formula & symmetry & method & result \\
\hline
BaGd2Si2S8 & No. 9 & DFT-r2SCAN & unit cell volume (Z = 4) 1259 Å³ \\
CrNi8Ga & No. 83 & r²SCAN+rVV10 & cell volume V (Z = 1) 108.4 Å³; volume per atom 10.84 Å³ \\
Ge & No. 206 & GFN1-xTB (tight binding) & conventional cell volume (16 atoms) 361.0 Å³ \\
Mn2TaSn & No. 225 & DFT-r2SCAN & conventional cell volume (Z = 4) 259.8 Å³ \\
zinc-blende ZnSe & F-43m & optB88-vdW & volume of the unit cell 187.5 Å³; number of atoms in the cell 8 \\
Rb4STe & No. 166 & DFT-r2SCAN & volume of the unit cell (hexagonal axes, 18 atoms) 818.1 Å³ \\
C13H8AgF3N4O3S2 & No. 2 & r²SCAN+rVV10 & volume of the conventional unit cell (68 atoms) 749.4 Å³ \\
Ag2SnTe2S & No. 9 & DFT-r2SCAN & unit cell volume (Z = 4) 724.3 Å³ \\